First-principles data

We ran PBEsol on In2BN2P [Imm2] and found that its unit cell volume is 169.3 Å³ and its number of atoms in the cell is 12.
We ran r2SCAN on Au14SbAs [Amm2] and found that its unit cell volume (32 atoms) is 580.2 Å³.
We ran PBEsol on orthorhombic diantimony trioxide [Pccn] and found that its unit cell volume (Z = 4) is 323.6 Å³.
When Ti2V2Ru [R-3m] is calculated with PBEsol, the unit cell volume (hexagonal axes) is 210.7 Å³ and the number of atoms in the cell is 15.
We ran optB88-vdW on VSe2H [R3m] and found that its unit cell volume (hexagonal axes, Z = 3) is 187.1 Å³ and its volume per atom is 15.59 Å³.
When V8Al [I4/mmm] is calculated with r2SCAN, the unit cell volume (18 atoms) is 244.2 Å³ and the volume per atom is 13.57 Å³.
When HfTi5N6 [P4/mmm] is calculated with PET-OMat-S (machine-learned potential), the unit cell volume (Z = 1) is 120.5 Å³.
We ran r2SCAN on LaYbOs2Si2 [P4mm] and found that its unit cell volume is 122.9 Å³, its number of formula units Z is 1 and its volume per atom is 20.48 Å³.